{"formula": "MnRhGeO6", "sg": "P42nm, no. 102", "xc": "r2SCAN+U", "elastic constant (C11) [GPa]": 317, "elastic constant (C12) [GPa]": 231, "elastic constant (C13) [GPa]": 171, "elastic constant (C33) [GPa]": 509, "elastic constant (C44) [GPa]": 115, "elastic constant (C66) [GPa]": 241}
{"formula": "Mg2Rh2Ge3", "sg": "C2/m, no. 12", "xc": "DFT-r2SCAN", "elastic constant (C44) [GPa]": 66.5, "elastic constant (C55) [GPa]": 55.6, "elastic constant (C66) [GPa]": 38.5, "elastic constant (C15) [GPa]": 10.2, "elastic constant (C25) [GPa]": -2.2, "elastic constant (C35) [GPa]": 32.4}
{"formula": "Li2Ga", "sg": "Cmcm, no. 63", "xc": "DFT-r2SCAN", "elastic constant (C11) [GPa]": 84.5, "elastic constant (C12) [GPa]": 17.2, "elastic constant (C13) [GPa]": -12.1, "elastic constant (C22) [GPa]": 57.0, "elastic constant (C23) [GPa]": 23.0, "elastic constant (C33) [GPa]": 126}
{"formula": "Ba2YScS5", "sg": "Cmc21, no. 36", "xc": "r2SCAN+rVV10 and r2SCAN", "elastic constant (C11) [GPa]": 93.7, "elastic constant (C12) [GPa]": 36.6, "elastic constant (C13) [GPa]": 38.4, "elastic constant (C22) [GPa]": 122, "elastic constant (C23) [GPa]": 34.7, "elastic constant (C33) [GPa]": 63.2}
{"formula": "Mg2Rh4In2B", "sg": "I4/mmm, no. 139", "xc": "DFT-r2SCAN", "elastic constant (C11) [GPa]": 262, "elastic constant (C12) [GPa]": 63.7, "elastic constant (C13) [GPa]": 104, "elastic constant (C33) [GPa]": 213, "elastic constant (C44) [GPa]": 39.4, "elastic constant (C66) [GPa]": 69.9}
{"formula": "SrMg2(AsO4)2", "sg": "P-1, no. 2", "xc": "DFT-r2SCAN", "elastic constant (C44) [GPa]": 47.6, "elastic constant (C55) [GPa]": 48.2, "elastic constant (C66) [GPa]": 45.5, "elastic constant (C14) [GPa]": 9.5, "elastic constant (C15) [GPa]": 8.8, "elastic constant (C16) [GPa]": 7.2}
{"formula": "Zn2Ti2SnO7", "sg": "Cmcm, no. 63", "xc": "DFT-r2SCAN", "elastic constant (C44) [GPa]": 28.6, "elastic constant (C55) [GPa]": 48.5, "elastic constant (C66) [GPa]": 37.8}
{"formula": "Fe7Ga3", "sg": "C2/m, no. 12", "xc": "DFT-r2SCAN", "elastic constant (C44) [GPa]": 132, "elastic constant (C55) [GPa]": 52.1, "elastic constant (C66) [GPa]": 128, "elastic constant (C15) [GPa]": 3.4, "elastic constant (C25) [GPa]": 6.7, "elastic constant (C35) [GPa]": 2.0}
{"formula": "Rh3IrB3", "sg": "R-3, no. 148", "xc": "DFT-r2SCAN", "elastic constant (C11) [GPa]": 333, "elastic constant (C12) [GPa]": 198, "elastic constant (C13) [GPa]": 197, "elastic constant (C33) [GPa]": 358, "elastic constant (C44) [GPa]": 79.7, "elastic constant (C14) [GPa]": 17.7}
{"formula": "NdMgNi4H4", "sg": "Pmn21, no. 31", "xc": "DFT-r2SCAN", "elastic constant (C44) [GPa]": 62.2, "elastic constant (C55) [GPa]": 61.0, "elastic constant (C66) [GPa]": 42.7}
{"formula": "Ca3Co3N5", "sg": "P-1", "xc": "DFT-r2SCAN", "elastic constant (C44) [GPa]": 57.2, "elastic constant (C55) [GPa]": 58.5, "elastic constant (C66) [GPa]": 63.8, "elastic constant (C14) [GPa]": -10.9, "elastic constant (C15) [GPa]": -2.7, "elastic constant (C16) [GPa]": -2.2}
{"formula": "SrGa2P2", "sg": "P2/m, no. 10", "xc": "DFT-r2SCAN", "elastic constant (C11) [GPa]": 115, "elastic constant (C12) [GPa]": 50.0, "elastic constant (C13) [GPa]": 25.8, "elastic constant (C22) [GPa]": 139, "elastic constant (C23) [GPa]": 13.5, "elastic constant (C33) [GPa]": 149}